Computed values

[DFT-HSE06] BiMnO4 (I41/amd): theoretical minimum vertical gap between the valence and conduction bands = 0.67 eV
[DFT-HSE06] AgSe6Cl2 (P-1): theoretical minimum vertical gap between the valence and conduction bands = 0.69 eV
[DFT-HSE06] AsBiCa2O6 (Cmc21): theoretical minimum vertical gap between the valence and conduction bands = 4.58 eV, theoretical SOC-corrected band gap = 4.16 eV, theoretical lowest direct energy gap with spin–orbit effects = 4.18 eV
[GW (G0W0@r²SCAN)] AgBrOPb (P4/nmm): theoretical minimum vertical gap between the valence and conduction bands = 1.52 eV, Z_VBM = 0.74, Z factor at the conduction band edge = 0.80
[r²SCAN+rVV10] Cl6GaNpRb2 (P-1): theoretical minimum vertical gap between the valence and conduction bands = 1.81 eV, theoretical SOC-corrected band gap = 1.64 eV
[DFT-HSE06] Tl3UPu2Te6 (C2/m): theoretical minimum vertical gap between the valence and conduction bands = 1.36 eV
[HSE06+D3] GaSiTe3 (P-31m): theoretical minimum vertical gap between the valence and conduction bands = 0.67 eV, ρ = 5.88 g/cm³, energy above the convex hull of competing phases = 23 meV per atom
[DFT-HSE06] Ca3In2O6 (Pmc21): theoretical minimum vertical gap between the valence and conduction bands = 3.81 eV, theoretical SOC-corrected band gap = 3.81 eV
[DFT-HSE06] LaAgSnTe3 (Cmcm): theoretical minimum vertical gap between the valence and conduction bands = 1.56 eV, theoretical SOC-corrected band gap = 0.83 eV, theoretical lowest direct energy gap with spin–orbit effects = 1.44 eV
[DFT-HSE06] AlBiO4 (P-421m): theoretical minimum vertical gap between the valence and conduction bands = 1.29 eV
[DFT-HSE06] BaP3Pd2 (P21/c): theoretical minimum vertical gap between the valence and conduction bands = 0.35 eV, theoretical SOC-corrected band gap = 0.28 eV, theoretical lowest direct energy gap with spin–orbit effects = 0.35 eV
[DFT-HSE06] Cl6CsK2Na3 (C2/m): theoretical minimum vertical gap between the valence and conduction bands = 6.24 eV, theoretical SOC-corrected band gap = 6.22 eV
[DFT-HSE06] AgAu2F8 (P-1): theoretical minimum vertical gap between the valence and conduction bands = 2.30 eV, theoretical SOC-corrected band gap = 2.18 eV
[DFT-HSE06] C14H10BrMnN2O3S (P-1): theoretical minimum vertical gap between the valence and conduction bands = 3.16 eV, theoretical SOC-corrected band gap = 3.13 eV
[DFT-HSE06] CaNi3(CO3)4 (R32): theoretical minimum vertical gap between the valence and conduction bands = 5.24 eV
[DFT-HSE06] 1T-SSeV: theoretical minimum vertical gap between the valence and conduction bands = 0.94 eV